First-principles data

hexagonal Cu₅In in No. 187 by DFT-LDA → unit-cell volume (6 atoms) 76.90 Å³
rhombohedral TiSn₃Te₈ in No. 166 by SevenNet-0 (machine-learned potential) → unit cell volume (hexagonal axes) 1209 Å³, number of atoms in the cell 36, volume per atom 33.57 Å³